With HSE06 hybrid DFT, we obtain for TaNb₂Te₂Se₄ [P3m1] a sizes of the largest moments within atomic spheres (Nb) of 0.62 μB and a sizes of the largest moments within atomic spheres (Ta) of 0.39 μB.

Calculations on NaBiWO₄(SeO₄) [I-4] with r2SCAN shifted to the HSE06 gap + spin-orbit coupling yield a refractive index at long wavelengths of 2.07, an electronic permittivity of 4.29, a refractive index at 589 nm of 2.13, a birefringence at long wavelengths of 0.008, a birefringence at 589 nm of 0.010 and a Abbe number of 25.